Computed values

When In3AlSb2As2 (Pmm2) is calculated with MACE-MPA-0 (machine-learned potential), the cell volume V is 249.1 Å³ and the number of atoms in the cell is 8. When MoSbS4 (P-1) is calculated with r2SCAN+rVV10, the unit cell volume is 1521 Å³, the number of atoms in the cell is 72 and the volume per atom is 21.13 Å³. When lead(IV) sulfide (#205) is calculated with PBEsol, the cell volume (12 atoms) is 321.4 Å³. We ran r²SCAN on HfTiAsP (#164) and found that its unit-cell volume (8 atoms) is 140.1 Å³. We ran PBEsol on HfNbCSi (Pmn21) and found that its cell volume is 117.9 Å³, its number of formula units Z is 2 and its volume per atom is 14.73 Å³. When YMgZn (#189) is calculated with r²SCAN, the unit cell volume (9 atoms) is 203.3 Å³ and the volume per atom is 22.59 Å³. We ran CHGNet 0.3.0 (machine-learned potential) on CoCuO3 (#12) and found that its cell volume (20 atoms) is 200.8 Å³. When Ca2Pd2Ge (C2/c) is calculated with r²SCAN, the conventional cell volume (Z = 4) is 423.6 Å³.